LDA gives InB2N2P (space group Cm) a cell volume V of 166.2 Å³ and a number of atoms in the cell of 12. r²SCAN+D3(BJ) predicts that silicon diselenide (space group P-3m1) has a cell volume V of 64.12 Å³ and a number of atoms in the cell of 3.